First-principles data

Crystal & Space group & Functional & Remark & Result \\
\hline
Ta3Nb4Mo & Im-3m, #229 & PET-OMat-S (machine-learned potential) & - & unit cell volume 286.5 Å³; number of formula units Z 2; volume per atom 17.90 Å³ \\
Ca2BiO2(AsO4) & Cmc21, #36 & r2SCAN & - & volume of the unit cell 587.6 Å³; number of atoms in the cell 40 \\
BaRu2SnO6 & P4/mmm & SevenNet-0 (machine-learned potential) & - & volume of the conventional unit cell 129.1 Å³; number of formula units Z 1 \\
Zn16Ti15WO48 & R3 & r²SCANh & - & cell volume V (hexagonal axes, 240 atoms) 2467 Å³ \\
Zr2SiAsPo2 & P-4m2 & r²SCAN+rVV10 & - & unit cell volume (6 atoms) 147.9 Å³; volume per atom 24.65 Å³ \\
CuTi8N4 & C2/m, #12 & r2SCAN & - & unit cell volume (Z = 2) 321.4 Å³ \\
SbAlNP & P3m1, #156 & r2SCAN & - & unit-cell volume (8 atoms) 159.1 Å³; volume per atom 19.89 Å³ \\
Ni2Cu3 & I4/mmm, #139 & PBEsol & - & cell volume (Z = 2) 108.9 Å³ \\
Ca2CoWO6 & Fm-3m, #225 & PBEsol & doubtful: the cell isn't fully relaxed & unit cell volume 466.1 Å³; number of formula units Z 4 \\
Rb2Li2PtO4 & C2/m, #12 & r2SCAN & - & conventional cell volume 233.8 Å³; number of atoms in the cell 18 \\
CaAl5 & P6/mmm, #191 & r²SCAN+rVV10 & - & conventional cell volume 117.5 Å³; number of atoms in the cell 6 \\
BeHgZnS3 & Imm2, #44 & MACE-MPA-0 (machine-learned potential) & - & cell volume (Z = 2) 240.5 Å³ \\
SnPbSi2S6 & R3, #146 & PET-OMAD-S (machine-learned potential) & - & unit cell volume (hexagonal axes) 790.6 Å³; number of atoms in the cell 30 \\
Rb2NaRhF6 & Fm-3m & HSE06 & - & volume of the unit cell 624.4 Å³; number of atoms in the cell 40 \\
L12 LuPt3 & Pm-3m, #221 & r²SCAN0 & - & volume of the unit cell (Z = 1) 65.60 Å³; volume per atom 16.40 Å³ \\
Pd2Ag2Al & I4/mmm & PET-OMat-S (machine-learned potential) & - & conventional cell volume (Z = 2) 159.5 Å³ \\
RbNaPtC2 & P-3m1, #164 & r²SCAN+rVV10 & - & volume of the conventional unit cell 226.3 Å³; number of atoms in the cell 10 \\
ordered Zr0.5Ti0.5O2 & P2/c, #13 & r2SCAN & - & conventional cell volume (12 atoms) 154.3 Å³; volume per atom 12.86 Å³ \\
zinc-blende SiGe & F-43m, #216 & r2SCAN & - & conventional cell volume 171.6 Å³; number of formula units Z 4 \\
GeNbO4 & Cc, #9 & r2SCAN & - & volume of the unit cell (Z = 8) 616.8 Å³ \\
TaO & R-3m, #166 & MACE-MPA-0 (machine-learned potential) & - & cell volume V (hexagonal axes) 69.04 Å³; number of formula units Z 3; volume per atom 11.51 Å³ \\
Zn2SiO4-III & Pnma, #62 & r²SCAN+D4 & - & cell volume V (Z = 4) 342.3 Å³; volume per atom 12.22 Å³ \\
Ge2N2O & Cmc21, #36 & PBE & - & volume of the conventional unit cell (20 atoms) 285.2 Å³; volume per atom 14.26 Å³ \\
RbSiH2 & C2, #5 & PBEsol & - & unit cell volume (Z = 4) 369.9 Å³ \\